At the PET-MAD-S 1.6 (machine-learned potential) level, HfPt3Zn2 (P4/mmm, No. 123) (remark: doubtful: it relaxed to a cell whose proportions differ from the given one's by over 8%) shows a volume of the unit cell (Z = 1) of 92.56 Å³. At the rMS-RPBEl level, FrCuS (Cmcm, No. 63) shows a volume of the unit cell of 456.2 Å³, a number of atoms in the cell of 12 and a volume per atom of 38.01 Å³. At the r2SCAN meta-GGA level, BaYGe2 (Pmmn, No. 59) shows a volume of the unit cell (8 atoms) of 259.8 Å³. At the r2SCAN meta-GGA level, Sr4Pt (P2/m, No. 10) shows a volume of the unit cell (Z = 1) of 231.5 Å³ and a volume per atom of 46.30 Å³. According to mBEEF, AuPO4 (I-4) has a volume of the unit cell (Z = 2) of 153.3 Å³. At the r2SCAN meta-GGA level, LaNiGe2 (Cmcm, No. 63) shows a volume of the unit cell of 309.3 Å³, a number of formula units Z of 4 and a volume per atom of 19.33 Å³. At the r2SCAN meta-GGA level, Ru2ZnGe (P4/mmm, No. 123) shows a volume of the unit cell of 53.52 Å³ and a number of formula units Z of 1. According to r²SCAN+rVV10, Re3S3Se2Te (Cm, No. 8) has a volume of the unit cell of 362.6 Å³ and a number of atoms in the cell of 18. According to r2SCAN meta-GGA, ThSi2-type barium digermanide has a volume of the unit cell (12 atoms) of 338.0 Å³. According to r2SCAN meta-GGA, Ti4Nb9 (I4/m, No. 87) has a volume of the unit cell (Z = 2) of 462.8 Å³. According to r²SCAN+rVV10, GdHg8P15 (P3m1) has a volume of the unit cell of 540.5 Å³ and a number of formula units Z of 1. According to HISS, Ga2BSb3 (Imm2, No. 44) has a volume of the unit cell (Z = 2) of 292.0 Å³.